We ran DFT (r2SCAN) on InGa7N8 (Cm) (remark: signs depend on the cell's orientation) and found that its Pockels tensor component r11 (electronic part) is -0.36 pm/V, its Pockels tensor component r21 (electronic part) is 0.21 pm/V, its Pockels tensor component r31 (electronic part) is 0.22 pm/V, its Pockels tensor component r62 (electronic part) is 0.21 pm/V, its Pockels tensor component r53 (electronic part) is 0.21 pm/V and its Pockels tensor component r42 (electronic part) is 0.20 pm/V.